We ran HSE06 on ZrNb7Ni (Imm2) and found that its volume of the unit cell (Z = 2) is 315.9 Å³.
We ran r²SCAN on rock-salt zirconium(II) oxide (Fm-3m) and found that its volume of the conventional unit cell is 95.76 Å³ and its number of atoms in the cell is 8.
We ran GGA-PBEsol on TiPtGe (P63mc) and found that its cell volume is 94.98 Å³, its number of formula units Z is 2 and its volume per atom is 15.83 Å³.
When SbSeCl (P63mc) is calculated with rev-vdW-DF2, the unit-cell volume is 168.4 Å³ and the number of formula units Z is 2.
When Hg2Zn3Se3STe (Pm) is calculated with r²SCAN, the unit cell volume (20 atoms) is 517.5 Å³ and the volume per atom is 25.88 Å³.
We ran HISS on Nb3Co8Zn (P3m1) (remark: doubtful: it relaxed to a cell whose proportions differ from the given one's by over 8%) and found that its unit cell volume (Z = 1) is 162.9 Å³.
We ran r²SCAN on CoF2 (P42/mnm) and found that its cell volume is 69.30 Å³, its number of formula units Z is 2 and its volume per atom is 11.55 Å³.
We ran SevenNet-0 (machine-learned potential) on BaPbSn2O6 (Pmm2) and found that its conventional cell volume is 145.4 Å³, its number of formula units Z is 1 and its volume per atom is 14.54 Å³.
We ran r²SCAN on ScSbTe (P4/nmm) and found that its unit cell volume is 153.6 Å³ and its number of formula units Z is 2.
When Ni3Pd4 (C2/m) is calculated with r²SCAN, the unit-cell volume is 186.2 Å³, the number of formula units Z is 2 and the volume per atom is 13.30 Å³.
We ran HSE06 on AgAlGeS4 (I-4) and found that its unit-cell volume (Z = 2) is 314.2 Å³.
When NiAgCu4Al2 (R3m) is calculated with SevenNet-0 (machine-learned potential), the unit cell volume (hexagonal axes, 24 atoms) is 311.3 Å³.
When RuGa2 (Fddd) is calculated with r2SCAN+rVV10, the cell volume V (24 atoms) is 332.6 Å³ and the volume per atom is 13.86 Å³.
When TlBiO2 (P21/m) is calculated with r2SCAN+rVV10, the cell volume V (8 atoms) is 169.0 Å³.
When Ti6P3Se4S2 (C2/m) is calculated with rev-vdW-DF2, the cell volume V is 552.8 Å³ and the number of formula units Z is 2.
When Ba3ScTi2O9 (Cmcm) is calculated with r²SCAN, the unit cell volume (60 atoms) is 839.4 Å³ and the volume per atom is 13.99 Å³.
We ran PET-OMat-S+D3(BJ) (machine-learned potential) on GaAsSSe3 (P1) and found that its cell volume (Z = 1) is 148.8 Å³.
We ran GGA-PBEsol on Ca2MgPd2 (Immm) and found that its unit cell volume is 220.5 Å³ and its number of formula units Z is 2.
We ran r2SCAN+rVV10 on LiOH·2H2O (Pm) and found that its volume of the conventional unit cell (Z = 1) is 70.47 Å³ and its volume per atom is 7.830 Å³.
We ran r²SCAN on Co7GeSi17 (P21/m) and found that its unit cell volume (Z = 2) is 679.5 Å³.
We ran r²SCAN on KGaSnSe4 (P2) and found that its cell volume (Z = 1) is 219.5 Å³ and its volume per atom is 31.36 Å³.
When CeTeCl (P4/nmm) is calculated with SevenNet-l3i5 (machine-learned potential), the cell volume V (6 atoms) is 166.9 Å³.
When LaHfNbO5 (P21) is calculated with r2SCAN+rVV10, the volume of the unit cell (32 atoms) is 418.6 Å³ and the volume per atom is 13.08 Å³.
We ran r²SCAN on Ti2WGe2 (P4/mbm) and found that its cell volume V is 154.7 Å³ and its number of formula units Z is 2.
We ran r²SCAN on Y3AsSe2 (Immm) and found that its volume of the conventional unit cell (Z = 2) is 290.4 Å³ and its volume per atom is 24.20 Å³.
We ran r²SCAN on BiHfSbO6 (P-31c) and found that its unit-cell volume is 249.1 Å³ and its number of atoms in the cell is 18.
We ran r2SCAN+rVV10 on CoSbS (P213) and found that its cell volume V (Z = 4) is 196.3 Å³.
We ran r²SCAN on BaSe (P63/mmc) and found that its unit cell volume is 178.1 Å³, its number of atoms in the cell is 4 and its volume per atom is 44.52 Å³.
When rock-salt barium monotelluride is calculated with HSE06, the cell volume V is 350.0 Å³, the number of formula units Z is 4 and the volume per atom is 43.75 Å³.
When PdSi2 (Fm-3m) is calculated with HSE06, the cell volume V (Z = 4) is 190.2 Å³.
We ran r²SCAN on Li2Sr2H5Cl (P4mm) and found that its cell volume (Z = 1) is 145.0 Å³.
We ran r²SCAN on Y2Ni2Ga (Immm) and found that its unit-cell volume (Z = 2) is 183.5 Å³.